Formula & Space group & Case & lab value & Functional & Result \\
\hline
MoTiC & I-4m2 & - & - & DFT (r2SCAN) & lowest Γ-point phonon frequency excluding acoustic modes (imaginary reported as negative) 154.3 cm-1 \\
Al2InSbAs2 & I-4m2 & - & - & DFT-PBEsol & lowest Γ-point phonon frequency excluding acoustic modes (imaginary reported as negative) 57.43 cm-1 \\
NbTa3 & P4/mmm & - & - & PET-MAD-S 1.6 (machine-learned potential) & lowest Γ-point phonon frequency excluding acoustic modes (imaginary reported as negative) 85.56 cm-1 \\
SnSi5 & I-4m2 & - & - & DFT-PBEsol & lowest Γ-point phonon frequency excluding acoustic modes (imaginary reported as negative) 79.79 cm-1 \\
beta1-AlCu3 & - & +2.4% (001) biaxial strain, out-of-plane dimension fixed & - & DFT-PBEsol & lowest Γ-point phonon frequency excluding acoustic modes (imaginary reported as negative) 141.5 cm-1 \\
AlB2-type VB2 & P6/mmm & +1.5% strain along [11-20], no Poisson relaxation & - & PET-OMAD-S (machine-learned potential) & lowest Γ-point phonon frequency excluding acoustic modes (imaginary reported as negative) 447.3 cm-1 \\
NbTaVC3 & I4mm & - & - & DFT-PBEsol & lowest Γ-point phonon frequency excluding acoustic modes (imaginary reported as negative) 157.7 cm-1 \\
CaF2-type NiSi2 & - & under 4 GPa & - & DFT-PBE & lowest Γ-point phonon frequency excluding acoustic modes (imaginary reported as negative) 316.9 cm-1 \\
fluorite-type Ga2Pt & Fm-3m & strained +1.12% in shear between [110] and [001] & - & PET-OMat-S (machine-learned potential) & lowest Γ-point phonon frequency excluding acoustic modes (imaginary reported as negative) 148.6 cm-1 \\
tetragonal TiBaO3 & P4mm & (001) biaxial strain, ε = -1.2% & unstrained TiBaO3 (P4mm): electronic permittivity 5.76 (square of refractive index), refractive index 2.4 (average index), size of the birefringence 0.07 (single crystal) & DFT-PBE & lowest Γ-point phonon frequency excluding acoustic modes (imaginary reported as negative) 70.39 cm-1; mean electronic dielectric constant ε∞ 5.672; mean long-wavelength refractive index 2.382; birefringence (ne − no) -0.235 \\
cubic ReO3 & - & under 5 GPa & - & DFT-PBEsol & lowest Γ-point phonon frequency excluding acoustic modes (imaginary reported as negative) 364.0 cm-1 \\
ZrGeO4 & I-4m2 & - & - & MACE-MPA-0 (machine-learned potential) & lowest Γ-point phonon frequency excluding acoustic modes (imaginary reported as negative) 131.5 cm-1 \\